Computed values

According to DFT (r2SCAN), the 99Ru Mössbauer spectrum of Ru2MoSi (P4/mmm) has a Ru IS vs. Ru metal of -0.18 mm/s, an eQV_zz(Ru) of 0.11 mm/s, a ruthenium electric field gradient (Vzz) of 1.44 ×10²¹ V/m² and a (Vxx − Vyy)/Vzz at the Ru site of 0.00.

At the DFT (r2SCAN) level, Ru-99 Mossbauer data on monoclinic Zn13Ru (C2/m) shows a Ru IS vs. Ru metal of -0.52 mm/s, an eQV_zz(Ru) of -0.12 mm/s, a ruthenium electric field gradient (Vzz) of -1.60 ×10²¹ V/m² and a (Vxx − Vyy)/Vzz at the Ru site of 0.69.

According to DFT (r2SCAN), Ru-99 Mossbauer data on tetragonal RuMg4Y5 (P4/mmm) has a Ru IS vs. Ru metal of -0.13 mm/s, an eQV_zz(Ru) of -0.01 mm/s, a ruthenium electric field gradient (Vzz) of -0.138 ×10²¹ V/m² and a (Vxx − Vyy)/Vzz at the Ru site of 0.00.

At the DFT (r2SCAN) level, Ru-99 Mossbauer data on tetragonal Rh3RuTi4 (P4/mmm) shows a Ru IS vs. Ru metal of 0.00 mm/s, an eQV_zz(Ru) of -0.07 mm/s, a ruthenium electric field gradient (Vzz) of -0.90 ×10²¹ V/m² and a (Vxx − Vyy)/Vzz at the Ru site of 0.00.

At the DFT (r2SCAN) level, Ru-99 Mossbauer data on monoclinic RuCaSr2O6 (P21/c) shows a Ru IS vs. Ru metal of 0.34 mm/s, an eQV_zz(Ru) of -0.46 mm/s, a ruthenium electric field gradient (Vzz) of -5.96 ×10²¹ V/m² and a (Vxx − Vyy)/Vzz at the Ru site of 0.07.

According to DFT (r2SCAN), Ru-99 Mossbauer data on monoclinic Pt3RuLa6 (P21/c) has a Ru IS vs. Ru metal of 0.46 mm/s, an eQV_zz(Ru) of 0.27 mm/s, a ruthenium electric field gradient (Vzz) of 3.50 ×10²¹ V/m² and a (Vxx − Vyy)/Vzz at the Ru site of 0.53.

At the DFT (r2SCAN) level, the 99Ru Mössbauer spectrum of Ba2MgRuO6 (Fm-3m) shows a Ru IS vs. Ru metal of 0.27 mm/s and an eQV_zz(Ru) of 0.00 mm/s.

At the DFT (r2SCAN) level, Ru-99 Mossbauer data on tetragonal Ag3RuSc2 (P4/mmm) shows a Ru IS vs. Ru metal of -0.04 mm/s, an eQV_zz(Ru) of 0.37 mm/s, a ruthenium electric field gradient (Vzz) of 4.82 ×10²¹ V/m² and a (Vxx − Vyy)/Vzz at the Ru site of 0.00.